Simulation summary

According to DFT-HSE06, Ga2BiSbSe8 (Cmmm) has an atomic volume of 26 A^3/atom.
According to DFT (LDA), NbAg4 (I4/m, No. 87) (-3% biaxial strain in the (001) plane) has an atomic volume of 16 A^3/atom.